Calculated properties

Compound & Space group & Theory & net magnetization [T] & Spin polarization at EF [%] \\
\hline
In3MgRh3 & R-3m & r²SCAN & 0.047 & 24 \\